Task: estimate the GGA-PBEsol result for CsCo₃O₆ (space group C2/m, #12).
Answer: longitudinal speed of sound in a polycrystal 4.832 km/s, transverse speed of sound in a polycrystal 2.514 km/s and elastic Debye temperature 347.4 K

Q: What does r²SCAN+rVV10 give for MgCdSn₂P₄ (space group I4̄, #82)?
A: The electron mass (in the ab plane) is 0.13 m_e and the electron mass (along c) is 0.15 m_e.

Task: estimate the r2SCAN meta-GGA result for K₃V₅O₁₄ (space group P31m, #157).
Answer: isochoric specific heat at 298 K 0.690 J/(g K)

Q: What does r2SCAN meta-GGA give for Y₆RuCu₅ (space group Cmmm, #65)?
A: The unscreened plasma energy of free electrons is 4.23 eV, the least unscreened plasma energy over polarisations is 4.07 eV, the lowest plasmon is 12.07 eV, the plasmonic quality −ε1/ε2 at 633 nm is 0.17, the sunlight absorbed by an opaque piece is 41 % and the daylight through a 10 nm film is 40 %.